Calculations on CdMgTe5Zn3 (R3m) with r2SCAN meta-GGA yield a volume of the conventional unit cell (hexagonal axes) of 927.0 Å³, a number of formula units Z of 3 and a volume per atom of 30.90 Å³.
With PET-MAD-S 1.6+D3(BJ) (machine-learned potential), we obtain for CS2 (P42/mnm) (remark: doubtful: it relaxed to a cell whose proportions differ from the given one's by over 8%) a unit cell volume (6 atoms) of 159.5 Å³ and a volume per atom of 26.58 Å³.
Calculations on Au4BSi (C2/m) with GGA-PBEsol yield a volume of the conventional unit cell (12 atoms) of 197.3 Å³.
With r2SCAN+rVV10, we obtain for B4C4Li2Mg (P21/m) a unit cell volume (22 atoms) of 188.5 Å³.